[PET-OMAD-S (machine-learned potential)] aluminum monophosphide (P42/mnm), +3% strain applied along the [001] axis: energy difference ΔE with respect to the unstrained lattice = 6.527 meV/atom, longitudinal stress in uniaxial tension (+) or compression (−) = 3.299 GPa